Simulation summary

When EuAg2SiS4 [I222] is calculated with r²SCAN, the electron effective mass m* is 0.32 m₀. We ran HSE on Lu2MnO2Se2 [P-4m2] and found that its calculated band-gap energy is 2.8 eV. We ran r²SCAN on orthorhombic Pb3Pt2RhEuLa2 [Amm2] and found that its modulus of the Eu atomic spin moment with SO coupling is 6.72 μ_B. We ran r²SCAN+U on monoclinic NiAgF5 [C2/c] and found that its cell volume per atom is 13 Å³ per atom. We ran r²SCAN on orthorhombic ZrLi4F8 [Pnma] and found that its m_h* (∥ b) is 1.5 m₀, its m_h* along a is 22 m₀ and its effective mass of holes in the c direction is 44 m₀. We ran r²SCAN+rVV10 on monoclinic ReK2Br4Cl2 [C2/m] and found that its calculated band-gap energy is 1.7 eV. We ran r²SCAN on the (120) surface of CoNiAs [Amm2] and found that its vacuum work function is 4.6 eV. We ran rVV10 on monoclinic SnTiSe4 [C2/m] (-1.2% (100) biaxial strain) and found that its wavenumber of the lowest-lying optical phonon at the Brillouin zone centre (negative if imaginary) is 32.16 cm⁻¹.